crystal, space group, method, unit cell volume (Z = 1) [Å³]
Y2Ni3AuGa4, P-4m2, DFT (r2SCAN), 167.7